Calculated properties

Formula; Symmetry; Method; Result
orthorhombic Ba2Ag5Ga5; Amm2, no. 38; DFT (r2SCAN); "average Bader volume of Ba 28.2 Å^3; average Bader volume of Ag 23.1 Å^3; average Bader volume of Ga 18.5 Å^3"
SrCa2YRh; P4/mmm; DFT (r2SCAN); "average Bader volume of Sr 32.8 Å^3; average Bader volume of Ca 19.5 Å^3; average Bader volume of Y 42.3 Å^3; average Bader volume of Rh 61.6 Å^3"
tetragonal ScPd2Zn; I4/mmm, no. 139; DFT (r2SCAN); "average Bader volume of Sc 10.0 Å^3; average Bader volume of Pd 19.4 Å^3; average Bader volume of Zn 13.6 Å^3"
CoBO3; R-3c; r2SCAN+U; "average Bader volume of Co 7.1 Å^3; average Bader volume of B 1.4 Å^3; average Bader volume of O 10.2 Å^3"
orthorhombic Ti3Ta3B4; Amm2, no. 38; DFT (r2SCAN); "average Bader volume of Ti 10.0 Å^3; average Bader volume of Ta 14.6 Å^3; average Bader volume of B 11.7 Å^3"
monoclinic C10H13N5OS; C2, no. 5; r2SCAN+rVV10; "average Bader volume of C 9.0 Å^3; average Bader volume of H 5.3 Å^3; average Bader volume of O 14.4 Å^3; average Bader volume of N 13.0 Å^3; average Bader volume of S 29.3 Å^3"
monoclinic Co2Ni4Zn; C2/m, no. 12; DFT (r2SCAN); "average Bader volume of Co 10.6 Å^3; average Bader volume of Ni 11.1 Å^3; average Bader volume of Zn 10.7 Å^3"
orthorhombic YMo3B7; Pnma, no. 62; DFT (r2SCAN); "average Bader volume of Y 13.2 Å^3; average Bader volume of Mo 12.7 Å^3; average Bader volume of B 8.3 Å^3"